crystal, symmetry, method, result
B2 MgTm, Pm3̄m, DFT-r2SCAN, thulium 5d density of states at the Fermi energy per eV per thulium atom 1.74
YMgCu intermetallic, C2/m, DFT-r2SCAN, yttrium 4d density of states at the Fermi energy per eV per yttrium atom 1.24; copper 3d density of states at the Fermi energy per eV per copper atom 0.080
LaYSe2, R3m, r²SCAN+rVV10, lanthanum 5d density of states at the Fermi energy per eV per lanthanum atom 0.46; lanthanum 4f density of states at the Fermi energy per eV per lanthanum atom 0.11; yttrium 4d density of states at the Fermi energy per eV per yttrium atom 0.35; selenium 4p density of states at the Fermi energy per eV per selenium atom 0.024
Y₂CuZn₁₆ intermetallic, R3m, DFT-r2SCAN, yttrium 4d density of states at the Fermi energy per eV per yttrium atom 0.85; copper 3d density of states at the Fermi energy per eV per copper atom 0.068; zinc 3d density of states at the Fermi energy per eV per zinc atom 0.007
La2Ni4PdSb3, P-4m2, DFT-r2SCAN, lanthanum 5d density of states at the Fermi energy per eV per lanthanum atom 0.59; lanthanum 4f density of states at the Fermi energy per eV per lanthanum atom 0.091; nickel 3d density of states at the Fermi energy per eV per nickel atom 0.73; palladium 4d density of states at the Fermi energy per eV per palladium atom 0.39; antimony 5s density of states at the Fermi energy per eV per antimony atom 0.021; antimony 5p density of states at the Fermi energy per eV per antimony atom 0.38
La3AgGa, Cmcm, DFT-r2SCAN, lanthanum 5d density of states at the Fermi energy per eV per lanthanum atom 1.02; lanthanum 4f density of states at the Fermi energy per eV per lanthanum atom 0.10; silver 4d density of states at the Fermi energy per eV per silver atom 0.083; gallium 4s density of states at the Fermi energy per eV per gallium atom 0.023; gallium 4p density of states at the Fermi energy per eV per gallium atom 0.48
strontium magnesium gallium silicide (SrMgGa₂Si), Imm2, DFT-r2SCAN, strontium 4d density of states at the Fermi energy per eV per strontium atom 0.23; gallium 4s density of states at the Fermi energy per eV per gallium atom 0.072; gallium 4p density of states at the Fermi energy per eV per gallium atom 0.25; silicon 3p density of states at the Fermi energy per eV per silicon atom 0.18
C14 Mg₂Tb, -, DFT-r2SCAN, terbium 5d density of states at the Fermi energy per eV per terbium atom 1.82
barium rhodium phosphide (BaRh₃P₂), C2/m, DFT-r2SCAN, barium 5d density of states at the Fermi energy per eV per barium atom 0.44; rhodium 4d density of states at the Fermi energy per eV per rhodium atom 0.47; phosphorus 3p density of states at the Fermi energy per eV per phosphorus atom 0.33
Ag2MgInTe4, I-4, r²SCAN+rVV10, silver 4d density of states at the Fermi energy per eV per silver atom 0.36; indium 5s density of states at the Fermi energy per eV per indium atom 0.011; indium 5p density of states at the Fermi energy per eV per indium atom 0.056; tellurium 5s density of states at the Fermi energy per eV per tellurium atom 0.007; tellurium 5p density of states at the Fermi energy per eV per tellurium atom 0.93
NbW₄Mo intermetallic, C2/m, DFT-r2SCAN, niobium 4d density of states at the Fermi energy per eV per niobium atom 0.31; tungsten 5d density of states at the Fermi energy per eV per tungsten atom 0.29; molybdenum 4d density of states at the Fermi energy per eV per molybdenum atom 0.32
Zr3Zn2, P42/mnm, DFT-r2SCAN, zirconium 4d density of states at the Fermi energy per eV per zirconium atom 1.32; zinc 3d density of states at the Fermi energy per eV per zinc atom 0.029
Hf2ZrNiPd3As4, Pm, DFT-r2SCAN, hafnium 5d density of states at the Fermi energy per eV per hafnium atom 0.13; zirconium 4d density of states at the Fermi energy per eV per zirconium atom 0.16; nickel 3d density of states at the Fermi energy per eV per nickel atom 0.11; palladium 4d density of states at the Fermi energy per eV per palladium atom 0.058; arsenic 4s density of states at the Fermi energy per eV per arsenic atom 0.003; arsenic 4p density of states at the Fermi energy per eV per arsenic atom 0.058
scandium nickel germanide (Sc₅Ni₂Ge), I4/mcm, DFT-r2SCAN, scandium 3d density of states at the Fermi energy per eV per scandium atom 1.09; nickel 3d density of states at the Fermi energy per eV per nickel atom 0.32; germanium 4s density of states at the Fermi energy per eV per germanium atom 0.010; germanium 4p density of states at the Fermi energy per eV per germanium atom 0.22
Mg₅Ag₄In intermetallic, P4/mmm, DFT-r2SCAN, silver 4d density of states at the Fermi energy per eV per silver atom 0.025; indium 5s density of states at the Fermi energy per eV per indium atom 0.13; indium 5p density of states at the Fermi energy per eV per indium atom 0.38
NpPu2N3, Immm, DFT-r2SCAN, neptunium 6d density of states at the Fermi energy per eV per neptunium atom 0.11; neptunium 5f density of states at the Fermi energy per eV per neptunium atom 0.51; plutonium 6d density of states at the Fermi energy per eV per plutonium atom 0.21; plutonium 5f density of states at the Fermi energy per eV per plutonium atom 1.54; nitrogen 2p density of states at the Fermi energy per eV per nitrogen atom 0.021
Ta₇Mo intermetallic, C2/m, DFT-r2SCAN, tantalum 5d density of states at the Fermi energy per eV per tantalum atom 0.90; molybdenum 4d density of states at the Fermi energy per eV per molybdenum atom 0.56
Sc3Fe7B2, R-3m, DFT-r2SCAN, scandium 3d density of states at the Fermi energy per eV per scandium atom 0.26; iron 3d density of states at the Fermi energy per eV per iron atom 0.38; boron 2p density of states at the Fermi energy per eV per boron atom 0.21
YSc₄Al₅ intermetallic, P4/mmm, DFT-r2SCAN, yttrium 4d density of states at the Fermi energy per eV per yttrium atom 0.45; scandium 3d density of states at the Fermi energy per eV per scandium atom 0.55; aluminum 3p density of states at the Fermi energy per eV per aluminum atom 0.12
palladium zinc antimonide (Pd₆ZnSb₂), P6̄2m, DFT-r2SCAN, palladium 4d density of states at the Fermi energy per eV per palladium atom 0.19; zinc 3d density of states at the Fermi energy per eV per zinc atom 0.005; antimony 5s density of states at the Fermi energy per eV per antimony atom 0.071; antimony 5p density of states at the Fermi energy per eV per antimony atom 0.41
ScSn₅ intermetallic, Cmmm, DFT-r2SCAN, scandium 3d density of states at the Fermi energy per eV per scandium atom 0.95; tin 5s density of states at the Fermi energy per eV per tin atom 0.093; tin 5p density of states at the Fermi energy per eV per tin atom 0.40
NbRu₄Ga₃ intermetallic, Pmmm, DFT-r2SCAN, niobium 4d density of states at the Fermi energy per eV per niobium atom 0.28; ruthenium 4d density of states at the Fermi energy per eV per ruthenium atom 0.64; gallium 4s density of states at the Fermi energy per eV per gallium atom 0.016; gallium 4p density of states at the Fermi energy per eV per gallium atom 0.16
zirconium boride (Zr₂B₃), Cmcm, DFT-r2SCAN, zirconium 4d density of states at the Fermi energy per eV per zirconium atom 0.64; boron 2p density of states at the Fermi energy per eV per boron atom 0.11
ordered Ca₄Sb₀.₅As₂.₅, I4̄, r²SCAN+rVV10, calcium 3d density of states at the Fermi energy per eV per calcium atom 0.27; antimony 5s density of states at the Fermi energy per eV per antimony atom 0.006; antimony 5p density of states at the Fermi energy per eV per antimony atom 1.99; arsenic 4s density of states at the Fermi energy per eV per arsenic atom 0.005; arsenic 4p density of states at the Fermi energy per eV per arsenic atom 1.01
lithium protactinium hafnium selenide (Li₄Pa₃HfSe₈), R3̄m, DFT-r2SCAN, protactinium 6d density of states at the Fermi energy per eV per protactinium atom 0.39; protactinium 5f density of states at the Fermi energy per eV per protactinium atom 0.80; hafnium 5d density of states at the Fermi energy per eV per hafnium atom 1.28; selenium 4p density of states at the Fermi energy per eV per selenium atom 0.048
MgAg₃Zn₃ intermetallic, P6₃/m, DFT-r2SCAN, silver 4d density of states at the Fermi energy per eV per silver atom 0.036; zinc 3d density of states at the Fermi energy per eV per zinc atom 0.005
Zr₃RhIrIn₃ intermetallic, P6̄, DFT-r2SCAN, zirconium 4d density of states at the Fermi energy per eV per zirconium atom 0.42; rhodium 4d density of states at the Fermi energy per eV per rhodium atom 0.27; iridium 5d density of states at the Fermi energy per eV per iridium atom 0.37; indium 5s density of states at the Fermi energy per eV per indium atom 0.019; indium 5p density of states at the Fermi energy per eV per indium atom 0.18
Mo₂NiPt₈ intermetallic, C2/m, DFT-r2SCAN, molybdenum 4d density of states at the Fermi energy per eV per molybdenum atom 1.13; nickel 3d density of states at the Fermi energy per eV per nickel atom 0.98; platinum 5d density of states at the Fermi energy per eV per platinum atom 0.72
titanium aluminum carbide (Ti₃AlC₄), Pm3̄m, DFT-r2SCAN, titanium 3d density of states at the Fermi energy per eV per titanium atom 0.27; aluminum 3p density of states at the Fermi energy per eV per aluminum atom 0.058; carbon 2p density of states at the Fermi energy per eV per carbon atom 0.45
MgNiPdSn, F-43m, DFT-r2SCAN, nickel 3d density of states at the Fermi energy per eV per nickel atom 0.63; palladium 4d density of states at the Fermi energy per eV per palladium atom 0.22; tin 5s density of states at the Fermi energy per eV per tin atom 0.066; tin 5p density of states at the Fermi energy per eV per tin atom 0.48
SmCuPb intermetallic, P6₃/mmc, DFT-r2SCAN, samarium 5d density of states at the Fermi energy per eV per samarium atom 0.54; copper 3d density of states at the Fermi energy per eV per copper atom 0.071; lead 6s density of states at the Fermi energy per eV per lead atom 0.006; lead 6p density of states at the Fermi energy per eV per lead atom 0.12
Ba₂SrAu₆ intermetallic, P6/mmm, DFT-r2SCAN, barium 5d density of states at the Fermi energy per eV per barium atom 0.36; strontium 4d density of states at the Fermi energy per eV per strontium atom 0.30; gold 5d density of states at the Fermi energy per eV per gold atom 0.042